First-principles data

Sc2InAlGa2N6 (Pm, No. 6) by r2SCAN → unit cell volume 125.1 Å³, number of formula units Z 1, volume per atom 10.42 Å³
Nb3Mo13 (Amm2, No. 38) by PET-OMAD-S (machine-learned potential) → unit cell volume 501.9 Å³, number of atoms in the cell 32